DFT results

When CsZr2Sb3O12 (No. 167) is calculated with DFT-r2SCAN, the net magnetic moment is 0.00 μB per formula unit.

We ran DFT-r2SCAN on BaRu2O5 (P-6m2) (remark: the magnetic order is undecided) and found that its net magnetic moment is 0.3 μB per formula unit.